Simulation summary

Formula	Space group	System	Functional	Result
Fe3Al2(010)	Fdd2	9.2 Å thick	PBEsol+DMFT	largest lasting moment of a d shell in the paramagnet 2.182 μB; largest instantaneous moment of a d shell 2.512 μB
Sn2TiSe6	P-31m	-	PBEsol+DMFT	largest lasting moment of a d shell in the paramagnet 0.093 μB; largest instantaneous moment of a d shell 1.427 μB; mass enhancement of the quasiparticles 1.063
FeCo2Ga	Fm-3m	(110) surface, 6.0 Å film	PBEsol+DMFT	largest lasting moment of a d shell in the paramagnet 2.598 μB; largest instantaneous moment of a d shell 2.797 μB
L10 VIr	-	-	PBEsol+DMFT	largest lasting moment of a d shell in the paramagnet 0.311 μB; largest instantaneous moment of a d shell 1.868 μB
ordered Ti0.5Hf0.5Ir	P4/mmm	-	PBEsol+DMFT	largest lasting moment of a d shell in the paramagnet 0.066 μB; largest instantaneous moment of a d shell 1.548 μB; mass enhancement of the quasiparticles 1.042
ZrFe6Ge4Si2	P6/mmm	-	PBEsol+DMFT	largest lasting moment of a d shell in the paramagnet 0.930 μB; largest instantaneous moment of a d shell 1.896 μB; mass enhancement of the quasiparticles 2.252
Co2Ga2S5	P63/mmc	-	PBEsol+DMFT	largest lasting moment of a d shell in the paramagnet 0.797 μB; largest instantaneous moment of a d shell 1.526 μB; mass enhancement of the quasiparticles 2.828
Ba2SrFeSe6	I4/m	-	PBEsol+DMFT	largest lasting moment of a d shell in the paramagnet 3.913 μB; largest instantaneous moment of a d shell 3.987 μB